Compound; Symmetry; Theory; Result
orthorhombic ScAgZn₆; Amm2; PET-OMat-S (machine-learned potential); volume of the conventional unit cell (Z = 6) 783.6 Å³
tetragonal RbAgCdSe₂; I-4m2; r²SCAN+rVV10; "volume of the conventional unit cell (Z = 2) 268.0 Å³; volume per atom 26.80 Å³"
monoclinic Al₃B₅N₈; Cm; PET-OMat-S (machine-learned potential); "volume of the conventional unit cell (Z = 2) 245.0 Å³; volume per atom 7.658 Å³"
Mg3N2; R-3m; DFT-r2SCAN; "volume of the conventional unit cell (hexagonal axes) 216.9 Å³; number of formula units Z 3"
rhombohedral ordered Hg₀.₅Zn₀.₅S₀.₂₅Se₀.₇₅; R3m; Stillinger-Weber (force field); volume of the conventional unit cell (hexagonal axes, 24 atoms) 588.6 Å³
orthorhombic ZnAlAsO; Pca2₁; r²SCAN+D3(BJ); "volume of the conventional unit cell (16 atoms) 258.9 Å³; volume per atom 16.18 Å³"
cubic InSb₇; Im-3m; PET-OMAD-S (machine-learned potential); "volume of the conventional unit cell 414.6 Å³; number of formula units Z 2; volume per atom 25.91 Å³"
rhombohedral TiV₂O₇; R-3; r²SCAN+U; "volume of the conventional unit cell (hexagonal axes) 3734 Å³; number of atoms in the cell 240"
monoclinic Cd₂Cr₃RhTe₈; C2/c; DFT-r2SCAN; "volume of the conventional unit cell 1565 Å³; number of formula units Z 4"
tetragonal AgAlGeS₄; I-4; DFT-r2SCAN; "volume of the conventional unit cell 316.9 Å³; number of atoms in the cell 14"
rhombohedral Zn₃Al₂Te₆; R3; r²SCAN+rVV10; volume of the conventional unit cell (hexagonal axes, Z = 3) 982.7 Å³
hexagonal HgCdTe₂; P6₃mc; Stillinger-Weber (force field); "volume of the conventional unit cell 270.7 Å³; number of formula units Z 2; volume per atom 33.84 Å³"